Simulation summary

1. Ta3Mn2Ru (P4/mmm, #123): r2SCAN D(EF) with spin-orbit interaction 0.35 per eV per atom, cohesive energy including spin-orbit coupling 6.09 eV per atom